Simulation summary

formula  symmetry  lab value  theory  result
elemental silicon-II  -  Si (diamond, Fd-3m): band gap 1.11 eV (298 K)  PBEsol+SOC  calculated energy gap 0.00 eV
TiNbC  P3m1  -  DFT (PBE)  ΔE_f -0.58 eV per atom